Computed values

We ran DFT (r2SCAN) on AgCd2GaO4 (I-42m) (remark: doubtful: the average over energy may be far from the value at the Fermi level itself, and can even change the other way) and found that its DOS near EF (about ±0.4 eV) is 0.236 states/eV per atom.

We ran DFT (r2SCAN) on hexagonal SrZn2Pd3 (No. 191) and found that its DOS near EF (about ±0.4 eV) is 0.301 states/eV per atom and its max. Γ phonon freq. (computed cell) is 244.4 1/cm.

When monoclinic WTa2Al8 (No. 12) is calculated with DFT (PBEsol), the DOS near EF (about ±0.4 eV) is 0.396 states/eV per atom.

We ran DFT (r2SCAN) on orthorhombic Hf2CN (No. 25) and found that its DOS near EF (about ±0.4 eV) is 0.188 states/eV per atom.

We ran DFT (r2SCAN) on tetragonal Ba3Bi2O7 (No. 139) (+3% biaxial strain in (001), no Poisson relaxation) and found that its DOS near EF (about ±0.4 eV) is 0.146 states/eV per atom, its strain-induced change in total energy is 20.89 meV per atom and its average in-plane normal stress (+ tensile, − compressive) is 6.082 GPa.

We ran DFT (PBEsol) on a neutral vacant nitrogen site (Va(N)) (next to 3 Mg, 2 Ta and 1 Ti) in rhombohedral Mg4Ta3TiN8 (No. 166) (simulation box of 32 atoms) and found that its DOS near EF (about ±0.4 eV) is 0.278 states/eV per atom.

When a substitutional hafnium atom (Hf(Li)) in orthorhombic Li (metallic lithium) (No. 71) (sublattice concentration 1/48) is calculated with DFT (PBEsol), the DOS near EF (about ±0.4 eV) is 0.522 states/eV per atom.

We ran vdW-DF3-opt2 on a neutral La interstitial in La4Rh3 (I-43d) (28-atom cell) (remark: doubtful: the average over energy may be far from the value at the Fermi level itself, and can even change the other way) and found that its DOS near EF (about ±0.4 eV) is 0.746 states/eV per atom.

When trigonal CaPdIn (No. 157) is calculated with WC, the DOS near EF (about ±0.4 eV) is 0.491 states/eV per atom.

We ran hybrid DFT (HSE06) on an indium substitutional on zinc (In(Zn)) (6-fold site) in rhombohedral Ca3PtZn8 (No. 166) (sublattice concentration 1/32) and found that its DOS near EF (about ±0.4 eV) is 0.356 states/eV per atom.

When a silicon substitutional on aluminum (Si(Al)) (site 2 of 2) in trigonal Zr8Al4CN3 (No. 164) (sublattice concentration 1/12) is calculated with hybrid DFT (HSE06), the DOS near EF (about ±0.4 eV) is 0.301 states/eV per atom.

We ran rev-vdW-DF2 on cubic InGa4Bi (No. 216) and found that its DOS near EF (about ±0.4 eV) is 0.485 states/eV per atom.

We ran hybrid DFT (HSE06) on Ir substituting for Rh (next to 1 Mn, 5 Rh and 8 Ti) in Ti4MnRh3 (P4/mmm) (1 in 12) (remark: doubtful: the cells may differ in a second way, such as a distortion that only some of them made, so their differences needn't come from the stated change) and found that its DOS near EF (about ±0.4 eV) is 0.365 states/eV per atom.

We ran optB88-vdW on monoclinic Nb2Pd (No. 12) and found that its DOS near EF (about ±0.4 eV) is 0.766 states/eV per atom.

We ran hybrid DFT (HSE06) on Sr2Au2InAg (P1) and found that its DOS near EF (about ±0.4 eV) is 0.448 states/eV per atom and its ΔH_mix relative to SrAuAg (C2/m) and SrAuIn (C2/m) is 15.26 meV per atom.

We ran rVV10 on monoclinic MoW3Te8 (No. 9) and found that its DOS near EF (about ±0.4 eV) is 0.308 states/eV per atom and its total-energy difference E − E(ordered Pm) is -0.305 meV per atom.

We ran DFT (LDA) on Fe4Co2Al3Si3 (Imm2) and found that its DOS near EF (about ±0.4 eV) is 0.363 states/eV per atom.

When an arsenic substitutional on sulfur (As(S)) (site 3 of 3) in monoclinic Ag2GaS3 (No. 9) (sublattice concentration 1/24) is calculated with DFT (PBEsol), the DOS near EF (about ±0.4 eV) is 0.498 states/eV per atom.

We ran mBEEF on monoclinic TaW2SnS8 (No. 8) and found that its DOS near EF (about ±0.4 eV) is 0.258 states/eV per atom.

We ran hybrid DFT (HSE06) on a neutral tungsten interstitial (W(i)) in trigonal NbWIrO9 (No. 143) (simulation box of 36 atoms) and found that its DOS near EF (about ±0.4 eV) is 0.227 states/eV per atom.

When a neutral vacant palladium site (Va(Pd)) in tetragonal TaPdZn2 (No. 123) (simulation box of 32 atoms) is calculated with r2SCAN+SOC, the DOS near EF (about ±0.4 eV) is 0.437 states/eV per atom.

We ran HISS on tetragonal PuGe3 (No. 123) and found that its DOS near EF (about ±0.4 eV) is 0.348 states/eV per atom and its largest on-site spin moment is 4.690 μB.

When a neutral vacant platinum site (Va(Pt)) (9-fold site) in orthorhombic Pt3Sn2 (No. 63) (simulation box of 30 atoms) is calculated with DFT (PBEsol), the DOS near EF (about ±0.4 eV) is 0.381 states/eV per atom.

When tetragonal Ir4Ni5 (No. 139) is calculated with hybrid DFT (HSE06), the DOS near EF (about ±0.4 eV) is 0.869 states/eV per atom.